Simulation summary

We ran r²SCAN+rVV10 and r²SCAN on SiAs4Se8 (space group F-43m, #216) and found that its maximum longitudinal piezoelectric stress coefficient is 0.33 C/m2, its largest longitudinal piezoelectric charge coefficient is 15.1 pC/N, its maximum shear piezoelectric charge constant is 26.1 pC/N, its magnitude of d_h is 0.0 pC/N, its piezoelectric voltage constant g_33 maximized over crystal orientation is 60.3 mV m/N and its highest thickness coupling coefficient k_t² is 0.8 %.